Simulation summary

[r²SCAN] La3Rh9GeB2 in P-3m1: La 5d contribution to N(EF) in states per eV per La atom = 0.083, La 4f contribution to N(EF) in states per eV per La atom = 0.015, Rh 4d contribution to N(EF) in states per eV per Rh atom = 1.13, Ge 4s contribution to N(EF) in states per eV per Ge atom = 0.002, Ge 4p contribution to N(EF) in states per eV per Ge atom = 0.044, B 2p contribution to N(EF) in states per eV per B atom = 0.037
[r²SCAN] Y3CoIn in P-1: Y 4d contribution to N(EF) in states per eV per Y atom = 0.59, Co 3d contribution to N(EF) in states per eV per Co atom = 0.46, In 5s contribution to N(EF) in states per eV per In atom = 0.025, In 5p contribution to N(EF) in states per eV per In atom = 0.43
[r²SCAN] MgPt2P in Pnma: Pt 5d contribution to N(EF) in states per eV per Pt atom = 0.17, P 3p contribution to N(EF) in states per eV per P atom = 0.25
[r²SCAN] CuAu5 in P-62m: Cu 3d contribution to N(EF) in states per eV per Cu atom = 0.11, Au 5d contribution to N(EF) in states per eV per Au atom = 0.085
[r²SCAN] CrRh3Ga2 in Cmmm: Cr 3d contribution to N(EF) in states per eV per Cr atom = 1.52, Rh 4d contribution to N(EF) in states per eV per Rh atom = 0.75, Ga 4s contribution to N(EF) in states per eV per Ga atom = 0.015, Ga 4p contribution to N(EF) in states per eV per Ga atom = 0.097
[r²SCAN] Hf2CrRh in P4/mmm: Hf 5d contribution to N(EF) in states per eV per Hf atom = 0.37, Cr 3d contribution to N(EF) in states per eV per Cr atom = 0.73, Rh 4d contribution to N(EF) in states per eV per Rh atom = 0.26
[r²SCAN] Mg3InSn in P2_1/m, No. 11: In 5s contribution to N(EF) in states per eV per In atom = 0.11, In 5p contribution to N(EF) in states per eV per In atom = 0.43, Sn 5s contribution to N(EF) in states per eV per Sn atom = 0.085, Sn 5p contribution to N(EF) in states per eV per Sn atom = 0.48
[r²SCAN] AgPb2IrO6 in R3, No. 146: Ag 4d contribution to N(EF) in states per eV per Ag atom = 0.14, Pb 6s contribution to N(EF) in states per eV per Pb atom = 0.055, Pb 6p contribution to N(EF) in states per eV per Pb atom = 0.046, Ir 5d contribution to N(EF) in states per eV per Ir atom = 0.79, O 2p contribution to N(EF) in states per eV per O atom = 0.16
[r²SCAN] La2Fe2Ga2C in C2/m, No. 12: La 5d contribution to N(EF) in states per eV per La atom = 0.18, La 4f contribution to N(EF) in states per eV per La atom = 0.030, Fe 3d contribution to N(EF) in states per eV per Fe atom = 0.41, Ga 4s contribution to N(EF) in states per eV per Ga atom = 0.007, Ga 4p contribution to N(EF) in states per eV per Ga atom = 0.18, C 2p contribution to N(EF) in states per eV per C atom = 0.035
[r²SCAN] TiW in Pbcm, No. 57: Ti 3d contribution to N(EF) in states per eV per Ti atom = 1.43, W 5d contribution to N(EF) in states per eV per W atom = 0.68
[r²SCAN+rVV10] Sc3SbTe2 in C2/c, No. 15: Sc 3d contribution to N(EF) in states per eV per Sc atom = 0.98, Sb 5s contribution to N(EF) in states per eV per Sb atom = 0.004, Sb 5p contribution to N(EF) in states per eV per Sb atom = 0.063, Te 5s contribution to N(EF) in states per eV per Te atom = 0.005, Te 5p contribution to N(EF) in states per eV per Te atom = 0.061
[r²SCAN] Sc2Mn2Fe15 in R-3m: Sc 3d contribution to N(EF) in states per eV per Sc atom = 0.43, Mn 3d contribution to N(EF) in states per eV per Mn atom = 0.63, Fe 3d contribution to N(EF) in states per eV per Fe atom = 0.59
[r²SCAN] SrPdAuGa2 in I-4m2, No. 119: Sr 4d contribution to N(EF) in states per eV per Sr atom = 0.36, Pd 4d contribution to N(EF) in states per eV per Pd atom = 0.23, Au 5d contribution to N(EF) in states per eV per Au atom = 0.11, Ga 4s contribution to N(EF) in states per eV per Ga atom = 0.066, Ga 4p contribution to N(EF) in states per eV per Ga atom = 0.48
[r²SCAN] Y7RuS5 in Cmc2_1, No. 36: Y 4d contribution to N(EF) in states per eV per Y atom = 0.57, Ru 4d contribution to N(EF) in states per eV per Ru atom = 0.57, S 3p contribution to N(EF) in states per eV per S atom = 0.066
[r²SCAN] Th2NbB6C3 in P6/mmm: Th 6d contribution to N(EF) in states per eV per Th atom = 0.080, Th 5f contribution to N(EF) in states per eV per Th atom = 0.26, Nb 4d contribution to N(EF) in states per eV per Nb atom = 0.63, B 2p contribution to N(EF) in states per eV per B atom = 0.12, C 2p contribution to N(EF) in states per eV per C atom = 0.18
[r²SCAN] Ta4Nb3Mo4 in C2/m, No. 12: Ta 5d contribution to N(EF) in states per eV per Ta atom = 0.82, Nb 4d contribution to N(EF) in states per eV per Nb atom = 0.81, Mo 4d contribution to N(EF) in states per eV per Mo atom = 0.52